{"formula": "Ir1 Ti3 V1", "sg": "Pm-3m, #221", "xc": "r2SCAN", "magnetization M [μB/atom]": 0.27}
{"formula": "CuCrO2", "sg": "P63/mmc", "xc": "r2SCAN+U+rVV10", "magnetization M [μB/atom]": 0.00}
{"formula": "PtCu2Ni4", "sg": "P-1", "xc": "PBEsol", "magnetization M [μB/atom]": 0.30}
{"formula": "Be2 Cl8 Np1 Tl1", "sg": "R-3, #148", "xc": "r2SCAN+U", "magnetization M [μB/atom]": 0.33}
{"formula": "O6 Pb2 Pt1 Pu1", "sg": "C2/m, #12", "xc": "r2SCAN", "magnetization M [μB/atom]": 0.00}
{"formula": "TiVO4", "sg": "Cmmm", "xc": "HSE06", "magnetization M [μB/atom]": 0.17}
{"formula": "RbBeCrTe3", "sg": "Cmcm", "xc": "r2SCAN+rVV10", "magnetization M [μB/atom]": 0.50}
{"formula": "Heusler Co2MnGa", "sg": "Fm-3m, #225", "xc": "r2SCAN", "magnetization M [μB/atom]": 1.10, "expt.": "saturation moment per atom 1.01 μB (L21, spontaneous magnetisation at 4.2 or 5 K)"}
{"formula": "Al2 Os1", "sg": "I4/mmm, #139", "xc": "r2SCAN", "magnetization M [μB/atom]": 0.00}
{"formula": "Zn3Fe2O7", "sg": "Cmc21", "xc": "r2SCAN+U", "magnetization M [μB/atom]": 0.00}
{"formula": "LiMnP4O12", "sg": "P1", "xc": "r2SCAN+U", "magnetization M [μB/atom]": 0.00}
{"formula": "MnSO3·3H2O", "sg": "P2_12_12_1, #19", "xc": "r2SCAN+U+rVV10", "magnetization M [μB/atom]": 0.00}
{"formula": "uranium trisilicide (USi3)", "sg": "Pm-3m, #221", "xc": "r2SCAN+rVV10", "remark": "in its own antiferromagnetic order", "magnetization M [μB/atom]": 0.00}
{"formula": "Cr3 Li2 O14 P4", "sg": "P-1, #2", "xc": "r2SCAN+U", "magnetization M [μB/atom]": 0.00}
{"formula": "B6 Mn1 Re2", "sg": "Cmcm, #63", "xc": "r2SCAN", "magnetization M [μB/atom]": 0.00}
{"formula": "AgZn3Pd(PO4)3", "sg": "C2/c", "xc": "r2SCAN+rVV10", "magnetization M [μB/atom]": 0.00}